- As1 P2 Se6 Sn6 [No. 12]: r²SCAN+D3(BJ) unit cell volume (30 atoms) 739.5 Å³